As2Se3 (Pnma), (101) face, Se termination above Se
functional: r2SCAN+rVV10
surface energy γ: 0.2 J m-2

Hf3RhPd2Al3 (P-62m), (10-10) face, 18.6 Å thick film
functional: PET-OMAD-S (machine-learned potential)
surface energy γ: 2.0 J m-2

Au7Hg (P-6m2), (11-20) face
functional: r2SCAN
remark: perhaps lowered by a distortion
surface energy γ: 0.8 J m-2

Nb2FeGa3 (P63/mmc), (10-10) face, 13.1 Å thick film
functional: PET-OMat-S (machine-learned potential)
surface energy γ: 1.5 J m-2

In4GeS3 (I4/mmm), (101) face, a half-occupied layer of InS termination above InS and InGe
functional: r2SCAN
surface energy γ: 0.4 J m-2

AgBiO2 (Pca21), (110) face
functional: r2SCAN+rVV10
surface energy γ: 0.6 J m-2

Sr2Ni(PO4)2 (P21/c), (100) face, a half-occupied layer of Sr2O2 termination above PO
functional: r2SCAN+U
surface energy γ: 0.8 J m-2

covellite CuS (P63/mmc), (0001) face
functional: r2SCAN
surface energy γ: 0.5 J m-2

Hg7In32MoSe24 (P1), (-111) face
functional: r2SCAN+rVV10
surface energy γ: 0.4 J m-2

BaAl3Sn (I4mm), (112) face
functional: r2SCAN
surface energy γ: 0.6 J m-2

MgFe2PdO6 (R3), (01-12) face
functional: r2SCAN+U
remark: may be polar
surface energy γ: 1.4 J m-2

YSc2ZrSb2 (I4mm), (100) surface, 6.2 Å film
functional: HSE06
remark: doubtful: it includes the strain energy of another functional's geometry
surface energy γ: 1.2 J m-2

As3Se4 (C2/m), (10-1) face
functional: r2SCAN+rVV10
surface energy γ: 0.3 J m-2

ZrFe5Si3 (P63/m), (10-10) surface
functional: r2SCAN
surface energy γ: 2.0 J m-2

LaAuO (R-3m), (11-20) face, 10.1 Å thick film
functional: PBEsol
surface energy γ: 0.7 J m-2

Ti2GeO6 (P42/mnm), (001) surface, 17.6 Å film
functional: LDA
remark: doubtful: it includes the strain energy of another functional's geometry
surface energy γ: 2.2 J m-2

Ba3Pt4In4 (Immm), (100) face, Ba3Pt4In4 termination above Ba3Pt4In4
functional: r2SCAN
surface energy γ: 0.9 J m-2

NiAuSn4 (P4/mmm), (101) face, 7.4 Å thick film
functional: HSE06
remark: doubtful: it includes the strain energy of another functional's geometry
surface energy γ: 0.4 J m-2

Cs3BP2 (C2/c), (110) face, 19.8 Å thick film
functional: LDA
remark: doubtful: it includes the strain energy of another functional's geometry
surface energy γ: 0.3 J m-2

Ta3W2Mo2 (P-1), (010) surface, 6.0 Å film
functional: EAM (force field)
remark: doubtful: a label or description may not fit the structure that was computed
surface energy γ: 2.7 J m-2

LiAlV2S6 (C2), (100) face
functional: r2SCAN+rVV10
surface energy γ: 0.2 J m-2

CaZn11 (I41/amd), (210) face
functional: r2SCAN
surface energy γ: 1.1 J m-2

Hg2CdS3 (Cc), (101) face
functional: r2SCAN+rVV10
surface energy γ: 0.4 J m-2

TaPd (P4/nmm), (100) surface, 6.6 Å film
functional: r2SCAN+SOC
surface energy γ: 2.7 J m-2

tetragonal TiSnO3 (P4mm), (001) face
functional: r2SCAN+U+rVV10
remark: may be polar
surface energy γ: 0.7 J m-2

Fe2Ge (I4/mmm), (101) face, 11.3 Å thick film
functional: r2SCAN+rVV10
remark: doubtful: it includes the strain energy of another functional's geometry
surface energy γ: 1.9 J m-2

orthorhombic SrCuO2, (100) face, 7.2 Å thick film
functional: HISS
remark: doubtful: it includes the strain energy of another functional's geometry
surface energy γ: 1.0 J m-2

HgCl2 (Pnnm), (012) surface
functional: r2SCAN
surface energy γ: 0.1 J m-2

TiTaO3N (P21/c), (11-1) face
functional: r2SCAN
surface energy γ: 1.3 J m-2

Rb2GeP2 (Ibam), (100) face
functional: r2SCAN+rVV10
surface energy γ: 0.3 J m-2

Ru3RhAl4 (P4/mmm), (110) face, 10.5 Å thick film
functional: SOGGA
remark: doubtful: it includes the strain energy of another functional's geometry
surface energy γ: 2.7 J m-2

michenerite (BiPdTe), (210) face
functional: r2SCAN
surface energy γ: 0.6 J m-2